Simulation summary

| formula | space group | theory | result | lab value |
|---|---|---|---|---|
| Li2Pb2WO6 | P-3 | r2SCAN+rVV10 | energy above the convex hull 91 meV per atom; cohesive energy per atom 5.12 eV atom⁻¹; mass density 7.23 g/cm³; spin-orbit-corrected formation energy per atom -1.894 eV atom⁻¹ | - |
| C5H14Cl2N2O3Pt | P-1 | r2SCAN+rVV10 | energy above the convex hull 286 meV per atom; cohesive energy per atom 4.02 eV atom⁻¹; mass density 2.59 g/cm³; spin-orbit-corrected formation energy per atom -0.382 eV atom⁻¹ | - |
| orthorhombic Sn$_{2}$MnBaSe$_{4}$ | Cmcm | r2SCAN+rVV10 | energy above the convex hull 85 meV per atom; cohesive energy per atom 3.93 eV atom⁻¹; mass density 5.47 g/cm³; spin-orbit-corrected formation energy per atom -0.995 eV atom⁻¹ | - |
| C8H20N10Ni | P21/c | r2SCAN+rVV10 | energy above the convex hull 80 meV per atom; cohesive energy per atom 4.32 eV atom⁻¹; mass density 1.69 g/cm³ | - |
| monoclinic Sn$_{2}$BrCl$_{3}$ | C2/m | r2SCAN+rVV10 | energy above the convex hull 56 meV per atom; cohesive energy per atom 3.13 eV atom⁻¹; mass density 3.74 g/cm³; spin-orbit-corrected formation energy per atom -1.062 eV atom⁻¹ | - |
| rhombohedral SnZrO$_{3}$ | R$\bar{3}$ | r2SCAN+rVV10 | energy above the convex hull 165 meV per atom; cohesive energy per atom 6.30 eV atom⁻¹; mass density 4.97 g/cm³; spin-orbit-corrected formation energy per atom -2.697 eV atom⁻¹ | - |
| orthorhombic NpBr$_{3}$Cl | Pmma | r2SCAN+rVV10 | energy above the convex hull 21 meV per atom; cohesive energy per atom 3.86 eV atom⁻¹; mass density 5.13 g/cm³; spin-orbit-corrected formation energy per atom -1.716 eV atom⁻¹ | - |
| monoclinic RbGeSbTe$_{3}$ | P2$_{1}$/m | r2SCAN+rVV10 | energy above the convex hull 17 meV per atom; cohesive energy per atom 2.96 eV atom⁻¹; mass density 5.10 g/cm³; spin-orbit-corrected formation energy per atom -0.415 eV atom⁻¹ | - |
| trigonal barium manganese tantalate | P$\bar{3}$m1 | r2SCAN+U | energy above the convex hull 0.0 meV per atom; mass density 7.66 g/cm³; spin-orbit-corrected formation energy per atom -3.255 eV atom⁻¹ | density = 7.709 g/cm³ (hexagonal perovskite, ceramic, X-ray density) |
| C12H13N3O2S | P-1 | r2SCAN+rVV10 | energy above the convex hull 214 meV per atom; cohesive energy per atom 4.87 eV atom⁻¹; mass density 1.50 g/cm³ | - |
| trigonal AcTl$_{3}$As$_{2}$O$_{6}$ | P$\bar{3}$m1 | r2SCAN meta-GGA | energy above the convex hull 61 meV per atom; cohesive energy per atom 4.38 eV atom⁻¹; mass density 7.51 g/cm³; spin-orbit-corrected formation energy per atom -1.620 eV atom⁻¹ | - |
| Li2CuScO4 | I-4m2 | r2SCAN meta-GGA | energy above the convex hull 40 meV per atom; cohesive energy per atom 5.03 eV atom⁻¹; mass density 4.22 g/cm³ | - |
| hexagonal Co$_{3}$TeO$_{8}$ | P6$_{3}$mc | r2SCAN+U | energy above the convex hull 88 meV per atom; mass density 5.86 g/cm³; spin-orbit-corrected formation energy per atom -1.046 eV atom⁻¹ | - |
| Cu6GeWSe8 | P63mc | r2SCAN meta-GGA | energy above the convex hull 0.0 meV per atom; cohesive energy per atom 3.82 eV atom⁻¹; mass density 6.08 g/cm³; spin-orbit-corrected formation energy per atom -0.350 eV atom⁻¹ | Cu6GeWSe8 (cubic): density = 6.104 g/cm³ (calculated from X-ray cell) |
| monoclinic VTi$_{2}$Sr$_{3}$O$_{9}$ | C2/m | r2SCAN+U | energy above the convex hull 3 meV per atom; mass density 5.18 g/cm³ | - |
| Ca2ScNbO6 | P21/c | r2SCAN meta-GGA | energy above the convex hull 0.0 meV per atom; cohesive energy per atom 6.59 eV atom⁻¹; mass density 4.28 g/cm³ | - |